Formula	Space group	Method	Result
tetragonal AgRhHf₄	P4/mmm	r²SCAN	per-atom electron population of the occupied Hf(5d) states 3.0; occupied Hf 5d band center relative to the Fermi level -1.81 eV; per-atom electron population of the occupied Rh(4d) states 8.3; occupied Rh 4d band center relative to the Fermi level -3.18 eV; per-atom electron population of the occupied Ag(4d) states 9.7; occupied Ag 4d band center relative to the Fermi level -5.39 eV
Sc4SiSeS2	P2/m	r²SCAN	per-atom electron population of the occupied Sc(3d) states 1.9; occupied Sc 3d band center relative to the Fermi level -3.22 eV; per-atom electron population of the occupied Si(3p) states 3.4; occupied Si 3p band center relative to the Fermi level -2.24 eV; per-atom electron population of the occupied Se(4p) states 4.7; occupied Se 4p band center relative to the Fermi level -4.85 eV